Calculated properties

Ti2VNi in No. 123 / DFT (r2SCAN) / mean Bader charge on titanium atoms: 1.00 e / mean Bader charge on vanadium atoms: -0.55 e / mean Bader charge on nickel atoms: -1.46 e
Ba4Pd3Pt in No. 25 / DFT (r2SCAN) / mean Bader charge on barium atoms: 1.17 e / mean Bader charge on palladium atoms: -1.10 e / mean Bader charge on platinum atoms: -1.37 e
Mg2Ag7 in No. 63 / DFT (r2SCAN) / mean Bader charge on magnesium atoms: 1.56 e / mean Bader charge on silver atoms: -0.45 e
Ba2GaGeAs in P21/m / r²SCAN+rVV10 / mean Bader charge on barium atoms: 1.29 e / mean Bader charge on gallium atoms: 0.02 e / mean Bader charge on germanium atoms: -1.16 e / mean Bader charge on arsenic atoms: -1.44 e
BiXeF9 in No. 2 / r²SCAN+rVV10 / mean Bader charge on bismuth atoms: 3.00 e / mean Bader charge on xenon atoms: 2.38 e / mean Bader charge on fluorine atoms: -0.60 e
YAu6Zn6 in No. 71 / DFT (r2SCAN) / mean Bader charge on yttrium atoms: 1.87 e / mean Bader charge on gold atoms: -0.71 e / mean Bader charge on zinc atoms: 0.40 e
LiTl2AgF8 in P-1 / DFT (r2SCAN) / mean Bader charge on lithium atoms: 0.93 e / mean Bader charge on thallium atoms: 1.96 e / mean Bader charge on silver atoms: 0.84 e / mean Bader charge on fluorine atoms: -0.71 e
Ag3ClF5 in No. 12 / DFT (r2SCAN) / mean Bader charge on silver atoms: 1.19 e / mean Bader charge on chlorine atoms: -0.34 e / mean Bader charge on fluorine atoms: -0.65 e
ScIr3B3 in No. 176 / DFT (r2SCAN) / mean Bader charge on scandium atoms: 1.70 e / mean Bader charge on iridium atoms: -0.77 e / mean Bader charge on boron atoms: 0.20 e
ZrMnGe2 in No. 129 / DFT (r2SCAN) / mean Bader charge on zirconium atoms: 1.52 e / mean Bader charge on manganese atoms: 0.32 e / mean Bader charge on germanium atoms: -0.92 e
SrCaZnGe in No. 216 / DFT (r2SCAN) / mean Bader charge on strontium atoms: 1.28 e / mean Bader charge on calcium atoms: 1.34 e / mean Bader charge on zinc atoms: -0.76 e / mean Bader charge on germanium atoms: -1.86 e
TlMnCrO6 in No. 5 / r²SCAN+U / mean Bader charge on thallium atoms: 1.76 e / mean Bader charge on manganese atoms: 2.03 e / mean Bader charge on chromium atoms: 2.19 e / mean Bader charge on oxygen atoms: -1.00 e
ordered FeSb0.5As1.5 in No. 6 / DFT (r2SCAN) / mean Bader charge on iron atoms: 0.33 e / mean Bader charge on antimony atoms: 0.15 e / mean Bader charge on arsenic atoms: -0.27 e
Cu5Zn7In in No. 44 / DFT (r2SCAN) / mean Bader charge on copper atoms: -0.22 e / mean Bader charge on zinc atoms: 0.10 e / mean Bader charge on indium atoms: 0.38 e
VRu3Ga2 in P4/mmm / DFT (r2SCAN) / mean Bader charge on vanadium atoms: 1.22 e / mean Bader charge on ruthenium atoms: -0.75 e / mean Bader charge on gallium atoms: 0.51 e
Y8MnIn3 in P63mc / DFT (r2SCAN) / mean Bader charge on yttrium atoms: 1.24 e / mean Bader charge on manganese atoms: -2.68 e / mean Bader charge on indium atoms: -2.41 e
Sc8RhPd2 in No. 12 / DFT (r2SCAN) / mean Bader charge on scandium atoms: 1.28 e / mean Bader charge on rhodium atoms: -3.75 e / mean Bader charge on palladium atoms: -3.25 e
BiMo2F11 in Ibam / r²SCAN+U / mean Bader charge on bismuth atoms: 2.39 e / mean Bader charge on molybdenum atoms: 2.68 e / mean Bader charge on fluorine atoms: -0.71 e
Cu3Te2S in No. 63 / DFT (r2SCAN) / mean Bader charge on copper atoms: 0.35 e / mean Bader charge on tellurium atoms: -0.11 e / mean Bader charge on sulfur atoms: -0.84 e
Er2NiAs2 in P63/mmc / DFT (r2SCAN) / mean Bader charge on erbium atoms: 1.71 e / mean Bader charge on nickel atoms: -0.45 e / mean Bader charge on arsenic atoms: -1.49 e
Ba6H8S in No. 148 / DFT (r2SCAN) / mean Bader charge on barium atoms: 1.33 e / mean Bader charge on hydrogen atoms: -0.80 e / mean Bader charge on sulfur atoms: -1.48 e
Ta2Fe3Pt in P63/mmc / DFT (r2SCAN) / mean Bader charge on tantalum atoms: 1.01 e / mean Bader charge on iron atoms: -0.09 e / mean Bader charge on platinum atoms: -1.73 e
Rb3BeF5 in I4/mcm / DFT (r2SCAN) / mean Bader charge on rubidium atoms: 0.90 e / mean Bader charge on beryllium atoms: 1.78 e / mean Bader charge on fluorine atoms: -0.90 e
TaCl4F in No. 82 / r²SCAN+rVV10 / mean Bader charge on tantalum atoms: 2.74 e / mean Bader charge on chlorine atoms: -0.50 e / mean Bader charge on fluorine atoms: -0.75 e